Calculated properties

Compound	Space group	System	Method	Peak τ-scaled power factor σS²/τ at 600 K [×10¹⁰ W/(m K² s)]	Peak τ-scaled power factor σS²/τ at 900 K [×10¹⁰ W/(m K² s)]
Al4 C1 O4	Cmc2₁	electrons	HSE06 + spin-orbit coupling	7.2	13